HSE06 run on RbNa2Bi3Te3S3 in C2/m, monoclinic finished: calculated least direct gap = 1.95 eV, calculated band gap with spin-orbit coupling = 1.11 eV